Simulation summary

Compound  Space group  Method  Result
Li<sub>2</sub>Ag<sub>2</sub>Cl<sub>5</sub>  Ima2, No. 46  r2SCAN meta-GGA  unit cell volume (Z = 4) 842.0 Å³
C6H4Cl2N2Ni  Pnma  r2SCAN+rVV10  unit-cell volume 763.8 Å³; number of atoms in the cell 60